Computed values

AM05 run on CrCo2B4 in Immm (remark: doubtful: it includes the strain energy of another functional's geometry) finished: energy of formation = -0.49 eV per atom
AM05 run on Si4GeSn3 in P2 finished: density of states within about 0.2 eV of the Fermi level = 0.035 states/eV per atom
DFT-r2SCAN run on Ba3SrSb2O9 in P-3m1 finished: energy above hull = 24 meV/atom, cohesive energy = 5.09 eV/atom, density = 6.41 g/cm³, formation energy with spin-orbit coupling = -2.511 eV/atom
DFT-HSE06 run on Pb4Se2STe in Cm, +2% uniaxial strain along [001], other dimensions held finished: calculated smallest direct gap = 1.072 eV
PET-OMat-S (machine-learned potential) run on InGa4Al2As7 in R3m finished: volume = 24.5 Å³ per atom
DFT-r2SCAN run on (100) CaY2O4 surface in Fd-3m, terminated by a half-occupied layer of Ca, with 2 O beneath finished: mean surface energy = 1.07 J/m², filled surface states above valence top = 0.45 eV, empty surface states below conduction bottom = 0.54 eV, mean tensile surface stress averaged over directions = 0.5 N/m
rVV10 run on YHBr2 in P6_3/mmc finished: volume = 22.4 Å³ per atom
HSE12s+SOC run on Zr2AuAs4 in P-4m2 finished: calculated band gap = 0.00 eV
DFT-r2SCAN run on (031) Y4Zr3O12 surface in P-1, ZrO2-terminated, with Y4ZrO8 beneath, from the bulk band edges finished: surface electron affinity = 1.04 eV
r2SCAN+rVV10 run on β-WP2 (010)/trigonal ZrS2 (0001) junction finished: shortest distance across = 3.28 Å, interface dipole = -0.385 eV
DFT-r2SCAN run on Sr2In3Ge2 in C2/m finished: resistivity times mean free path along worst axis = 24.2 ×10⁻¹⁶ Ω m²
DFT-r2SCAN run on SrLa2B18 in P4/mmm finished: field gradient Vzz (La) = -0.07 ×10²¹ V/m², field gradient's asymmetry (La) = 0.00, quadrupole coupling size (La) = 0.342 MHz, highest NQR line (La) = 0.073 MHz
DFT-r2SCAN run on wurtz-kesterite Cu2ZnSiS4 finished: mean electron mass = 0.25 electron masses
DFT-r2SCAN run on Cs2Al2O(PO4)2 in P-1, at 300 K finished: lattice thermal conductivity within one 100 nm grain (c) = 0.67 W/(m K)
r2SCAN+rVV10 run on Se-Ge-Sb glass (32 at.% Ge and 32 at.% Sb, balance Se) (remark: a learned potential made the glass) finished: density = 5.31 g/cm³
r2SCAN+rVV10 run on Au3SnSb3 in P-1 finished: resistivity times mean free path along worst axis = 29.5 ×10⁻¹⁶ Ω m²